Crystal, Symmetry, System, Method, Remark, Result
VTi2Si2C5, P3m1, "+3% biaxial strain in the (11-20) plane, other dimensions held", hybrid DFT (HSE06), "doubtful: the cells may be in different spin or electronic states, so their differences needn't come from the stated change", "largest spin moment on one atom 0.935 μB; energy relative to the unstrained cell 15.18 meV/atom; mean in-plane stress, positive in tension 10.83 GPa"
"film of cubic ScS(100) on hexagonal Sr(0001), coincidence cell 2", -, -, r²SCAN+rVV10, -, work of separation 0.996 J/m²; shortest distance across 2.94 Å; contact potential -0.000380 eV
CdZnTeSe, I212121, electrons, r²SCAN + SOC, -, Seebeck coefficient at 900 K (doping 1e+18 per cm³) -361 μV/K; Seebeck coefficient at 900 K (doping 1e+19 per cm³) -180 μV/K; Seebeck coefficient at 900 K (doping 1e+20 per cm³) -68 μV/K
Ba4La3F17, P1, -, DFT (r2SCAN), -, electron density of states mass 24 m_e; effective density of conduction states at 300 K 3e+21 per cm³; distance to the next conduction band 0.03 eV; hole density of states mass 30 m_e; effective density of valence states at 300 K 4.2e+21 per cm³; distance to the next valence band 0.01 eV
BaO3Pd(10-10) surface, "P63mc, #186", 14.7 Å thick, MACE-MPA-0 (machine-learned potential), -, surface energy 0.50 J/m2
In4S9Sb2, "P-3c1, #165", -, DFT (r2SCAN), -, "electrons per atom (filled shells, In 5s) 0.9; band centre from the valence band top (filled shells, In 5s) -6.60 eV; electrons per atom (filled shells, In 5p) 1.5; electrons per atom (filled shells, Sb 5s) 1.9; band centre from the valence band top (filled shells, Sb 5s) -7.98 eV; electrons per atom (filled shells, Sb 5p) 2.2"
Cu2NiSr3(010) surface, "Cmcm, #63", spin-unpolarized, DFT (PBEsol), -, surface energy 0.36 J/m2
Br6CaRe, "R-3, #148", -, r²SCAN+rVV10, -, mean field temperature 28 K; Curie Weiss temperature -83 K
S9SeSn4Ti, "Cm, #8", -, r²SCAN+rVV10, -, electron effective mass 0.84 m_e
Co3La4NiO12, "P-1, #2", at a temperature of 300 K, r²SCAN+U, -, cubic forces at classical thermal displacements percent of harmonic 15; four phonon percent of heat carrying phonons scattering 7; tunnelling percent of conductivity 14
defect pyrochlore O3PbTc, -, -, DFT (r2SCAN), -, "electrons per atom (filled shells, Pb 6s) 1.8; band centre from the Fermi level (filled shells, Pb 6s) -7.48 eV; electrons per atom (filled shells, Pb 6p) 1.2; band centre from the Fermi level (filled shells, Pb 6p) -3.60 eV; electrons per atom (filled shells, Tc 4d) 4.6; band centre from the Fermi level (filled shells, Tc 4d) -4.32 eV"
AuGeY2, "P21/m, #11", -, DFT (r2SCAN), -, field gradient Vzz (Ge) -2.29 ×10²¹ V/m²; field gradient's asymmetry (Ge) 0.14; quadrupole coupling size (Ge) 10.8 MHz; highest NQR line (Ge) 1.80 MHz